Crystal	Space group	System	Functional	Total (electronic + ionic) dielectric constant
CaBiAlTiO6	Pc	-	r2SCANh	204
Ba<sub>3</sub>Sc<sub>2</sub>O<sub>5</sub>Se	P4/mmm, #123	-	r2SCAN	23
Rb<sub>2</sub>PtSe<sub>2</sub>	Immm, #71	+3.6% biaxial strain in the (100) plane	r2SCAN	10
Ag<sub>2</sub>CuVTe<sub>4</sub>	P-42m, #111	-	r2SCAN and r2SCAN+rVV10	10